{"compound": "GeSb2Te4", "space_group": "R3m", "method": "rev-vdW-DF2", "unit-cell volume (hexagonal axes) [Å³]": 654.8, "number of atoms in the cell": 21}
{"compound": "Cd1 Cu2 O8 V2 Zn1", "space_group": "C2/m, no. 12", "method": "r2SCAN+D3(BJ)-ATM", "cell volume V [Å³]": 324.0, "number of atoms in the cell": 28}
{"compound": "Ge1 In4 S3", "space_group": "Pmmn, no. 59", "method": "r2SCAN+rVV10", "conventional cell volume [Å³]": 406.6, "number of atoms in the cell": 16}
{"compound": "Cs1 Cu1 Na2 O2", "space_group": "Fmmm, no. 69", "method": "r2SCAN", "unit cell volume (24 atoms) [Å³]": 423.5}
{"compound": "CaMg2As2", "space_group": "P-3m1", "method": "WC", "unit cell volume [Å³]": 116.1, "number of atoms in the cell": 5, "volume per atom [Å³]": 23.22}
{"compound": "Cs1 Te3 Y1 Zn1", "space_group": "Cmcm, no. 63", "method": "HSE06+D3", "unit cell volume [Å³]": 807.6, "number of atoms in the cell": 24}
{"compound": "Hg1 S2 Zn1", "space_group": "Cm, no. 8", "method": "r2SCAN", "unit cell volume [Å³]": 543.5, "number of formula units Z": 6}
{"compound": "Ge1 Mn2 V1", "space_group": "Fm-3m, no. 225", "method": "r2SCAN", "unit cell volume [Å³]": 222.2, "number of formula units Z": 4, "volume per atom [Å³]": 13.89}
{"compound": "tetragonal Be12Ti", "method": "PBE", "unit cell volume [Å³]": 225.1, "number of atoms in the cell": 26}
{"compound": "B1 Ca1 Ir1", "space_group": "P-6m2, no. 187", "method": "r2SCAN", "volume of the unit cell [Å³]": 50.28, "number of formula units Z": 1}
{"compound": "Cu2ZnSnO4", "space_group": "P-3m1", "method": "MACE-MPA-0 (machine-learned potential)", "unit-cell volume (Z = 1) [Å³]": 109.7, "volume per atom [Å³]": 13.71}
{"compound": "H6 Ni1 Pt1", "space_group": "R-3, no. 148", "method": "BLYP", "unit-cell volume (hexagonal axes, Z = 3) [Å³]": 209.0}